r2SCAN meta-GGA predicts that intermetallic Co4Ni4Ir (space group I4/mmm, tetragonal) has an enthalpy of formation of 0.00 eV per atom. r2SCAN meta-GGA gives intermetallic Mg4Pt2Au (space group R-3m, rhombohedral) a volume of 17.9 Å^3/atom. PET-OMAD-S (machine-learned potential) gives strontium magnesium telluride (Sr4MgTe5) (space group R-3m, rhombohedral) (remark: without LO-TO splitting) a maximum zone-center phonon frequency (no LO-TO splitting) of 217 cm-1. r2SCAN+rVV10 predicts that a rutile-type IrO2 (100)/orthorhombic CaSO4 (100) junction (remark: this method failed a lab check: work of separation) has a work of interfacial separation of 0.483 J/m². r2SCAN meta-GGA gives intermetallic Mn5Pd (space group Amm2, orthorhombic) a density of 9.430 g/cm3, a mean NN distance of 2.435 Å, a cell length a of 4.011 Å, a lattice constant b of 2.524 Å, a cell length c of 13.26 Å and an average distance from the Pd site to its 12 nearest neighbors of 2.563 Å. r2SCAN meta-GGA gives intermetallic ZrPt4In (space group Cmcm, orthorhombic) a N_4d(EF) of Zr in states/(eV·Zr atom) of 0.34, a N_5d(EF) of Pt in states/(eV·Pt atom) of 0.15, a N_5s(EF) of In in states/(eV·In atom) of 0.027 and a N_5p(EF) of In in states/(eV·In atom) of 0.32. r2SCAN+SOC predicts that intermetallic W2CrFe3 (space group R-3m, rhombohedral) has a MAE/V of -8.80 MJ/m³ and a magnetocrystalline anisotropy energy of -1.4 meV per magnetic atom. r2SCAN+U shifted to the HSE06 gap gives AlTaW2O8 (space group P2/c) a n(0) of 2.42, an ion-clamped dielectric constant of 5.85, a RI at 589 nm of 2.58, an optical birefringence (λ → ∞) of 0.109, an optical birefringence at 589 nm of 0.099 and a direct absorption edge (α = 1 μm⁻¹) of 1.54 eV. HSE06 hybrid DFT gives Si2S3 (space group R-3, rhombohedral) (at the lattice parameters of Ge2S3) a calculated band gap Eg of 0.99 eV. r2SCAN meta-GGA predicts that Cs2U3O8(TeO3)2 (space group P-1, triclinic) has a modulus of elasticity in shear of 15.9 GPa, an elastic modulus of 39.2 GPa, a Poisson ratio (ν) of 0.23, a density of 5.84 g/cm3, a bulk modulus of elasticity of 17.4 GPa and a universal anisotropy index A^U of 5.2. r2SCAN+rVV10 predicts that a rock-salt NbN (100)/monoclinic AlNbO4 (110) junction has a closest atomic contact across the interface of 2.13 Å and an interface dipole of -1.33 eV. r2SCAN meta-GGA gives intermetallic NbNiGa (space group P-6m2, hexagonal) a bare intraband plasma frequency ħω_p of 2.85 eV, a lowest principal unscreened plasma frequency of 2.16 eV, a lowest plasmon energy of 18.97 eV, a solar absorptance αs (opaque) of 43 %, a light transmittance τv of a 10 nm layer of 16 % and an energy width ΔE of the hyperbolic window of 0.00 eV. r2SCAN meta-GGA gives intermetallic ZrV6Sn6 (space group P6/mmm, hexagonal) a bare intraband plasma frequency ħω_p of 2.24 eV, a lowest principal unscreened plasma frequency of 2.08 eV, a lowest plasmon energy of 16.20 eV, a solar absorptance αs (opaque) of 47 %, a light transmittance τv of a 10 nm layer of 25 % and an energy width ΔE of the hyperbolic window of 0.00 eV. r2SCAN meta-GGA predicts that fluorite-type strontium difluoride has a density of 4.30 g/cm3, a decomposition energy ΔEd (compound minus competing phases) of -872 meV per atom and a cohesive energy of the solid of 5.42 eV per atom. When it is measured, the density is 4.24 g/cm³ (293 K) and the cohesive energy is 1534 kJ/mol (atomization energy of the solid). r2SCAN with HSE06's shift gives a-Sn23.4Ga9.8Si1.7O65 (remark: a learned potential made the glass) a refractive index at a wavelength of 633 nm of 2.000. PBEsol+DMFT predicts that calcium iron rhodium phosphide (CaFeRhP2) (space group F222, orthorhombic) (F222 site ordering) has a largest lasting magnetic moment of any d shell in the paramagnetic regime of 0.389 Bohr magnetons, a largest instantaneous d-shell moment m_inst of 1.719 Bohr magnetons and a quasiparticle mass enhancement of 1.322.